Simulation summary

NiAs-type MgS | r²SCAN | conventional cell volume 70.76 Å³ | number of atoms in the cell 4
InNO3 (R3m) | SevenNet-0 (machine-learned potential) (remark: doubtful: it relaxed to a cell whose proportions differ from the given one's by over 8%) | conventional cell volume (hexagonal axes) 254.5 Å³ | number of atoms in the cell 15
Sc5YN6 (P2/m) | GGA-PBEsol | conventional cell volume 140.6 Å³ | number of formula units Z 1
PdSeS (P212121) | GGA-PBEsol | conventional cell volume (Z = 4) 239.9 Å³